Simulation summary

With r2SCAN+D3(BJ), we obtain for Mg2Ga2S5 (space group P-3m1, trigonal) a softest optical mode frequency at q = 0 (negative if unstable) of 42.30 1/cm.
Calculations on Ca2Ir5Si4 (space group Fmmm, orthorhombic) with r2SCAN meta-GGA yield a bare plasma frequency ωpl of 4.01 eV, a √⟨v_F²⟩ of 5.06 ×10⁵ m/s, a bulk resistivity × electron mean free path of 17.5 ×10⁻¹⁶ Ω m², a lowest plasma frequency ωp of 2.02 eV, a maximum plasma energy ħω_p of 5.79 eV and a ρλ along the most favorable axis of 9.75 ×10⁻¹⁶ Ω m².